DFT results

| compound | space group | method | strongest infrared line [cm⁻¹] | strength of the strongest infrared line [km/mol per formula unit] | strength per volume of all the infrared lines [km/mol per Å³] | share of the strongest infrared line in the strength of all [%] | highest vibration at Γ, without the longitudinal shift [cm⁻¹] |
|---|---|---|---|---|---|---|---|
| copper metavanadate | P-1, no. 2 | r²SCAN+U | 505 | 3488 | 93.22 | 34 | 972 |